Si5Ge4Sn in Imm2, at 4 GPa; r2SCAN; atomic volume 21.4 Å³ per atom